First-principles data

HSE run on α-sodium cobalt oxide finished: cell volume (hexagonal axes) = 111.1 Å³, number of atoms in the cell = 12
r²SCAN run on Pb3 Sn2 Te6 Zn1 in C2/m finished: cell volume = 775.1 Å³, number of atoms in the cell = 24, volume per atom = 32.29 Å³
rev-vdW-DF2 run on ordered SnS₁.₅Se₀.₅ in P3m1 finished: cell volume V (6 atoms) = 143.5 Å³
PET-OMAD-S (machine-learned potential) run on anatase hafnium dioxide finished: cell volume V (Z = 4) = 165.5 Å³, volume per atom = 13.79 Å³
HSE run on inverse spinel copper(II) ferrite in Imma finished: volume of the unit cell = 293.7 Å³, number of formula units Z = 4, volume per atom = 10.49 Å³
GGA-PBEsol run on Hf3Nb3Al2C4 in P3m1 finished: cell volume (12 atoms) = 168.9 Å³, volume per atom = 14.08 Å³
r²SCAN run on ZrGe in P21/m finished: cell volume V = 75.06 Å³, number of formula units Z = 2
GGA-PBEsol run on Ge1 Hf1 Ti1 in Ima2 finished: unit cell volume (Z = 4) = 208.3 Å³, volume per atom = 17.36 Å³
DFT-LDA run on Ag2PtI3Br in Amm2 finished: volume of the conventional unit cell (14 atoms) = 394.6 Å³, volume per atom = 28.18 Å³
WC run on purple plague (AuAl2) in Fm-3m finished: unit cell volume = 221.0 Å³, number of atoms in the cell = 12
TPSSh run on Ga5 In1 P3 Sb3 in P3m1 finished: conventional cell volume = 306.3 Å³, number of formula units Z = 1
r²SCAN run on scheelite-type silver perrhenate finished: unit cell volume (24 atoms) = 332.5 Å³